DFT results

At the r²SCAN level, defect zinc-blende P4Si3 shows a largest longitudinal e of 0.12 C/m², a largest longitudinal d of 0.8 pC/N, a largest shear d of 1.3 pC/N, a size of hydrostatic d of 0.0 pC/N, a largest longitudinal g of 6.7 mV m/N and a largest thickness coupling k2 of 0.1 %.